* KNbSiO5 (space group C2/c): DFT (r2SCAN) unit-cell volume 418.2 Å³, number of formula units Z 4
* Zn3PdSr (space group Cmcm): DFT (r2SCAN) unit-cell volume (Z = 4) 400.6 Å³
* VO(H2PO4)2 (space group P4/ncc): r²SCAN+U unit-cell volume 632.3 Å³, number of atoms in the cell 64
* C7Sn (space group P3m1): PET-OMat-S (machine-learned potential) unit-cell volume (Z = 1) 66.26 Å³
* Ni10Pd2CoFeMn2 (space group I4/mmm): PET-OMat-S (machine-learned potential) unit-cell volume (Z = 2) 377.3 Å³
* 2H-molybdenum(IV) selenide: DFT (r2SCAN) unit-cell volume (6 atoms) 130.3 Å³, volume per atom 21.72 Å³
* half-Heusler NiMgSb: DFT (r2SCAN) unit-cell volume (Z = 4) 219.6 Å³
* Ga3InAs2Sb2 (space group Fmm2): DFT (r2SCAN) unit-cell volume 869.1 Å³, number of atoms in the cell 32, volume per atom 27.16 Å³
* SnTiBa2O6 (space group P4/mmm): PET-OMat-S+D3(BJ) (machine-learned potential) unit-cell volume (10 atoms) 136.4 Å³, volume per atom 13.64 Å³
* Sr6SiGeN6 (space group R3): DFT (r2SCAN) unit-cell volume (hexagonal axes, 42 atoms) 782.0 Å³
* hexagonal diamond Si (space group P63/mmc): DFT (PBE) unit-cell volume (4 atoms) 81.57 Å³, volume per atom 20.39 Å³
* ZnAuNi3 (space group C2/c): PET-OMat-S (machine-learned potential) unit-cell volume 254.3 Å³, number of formula units Z 4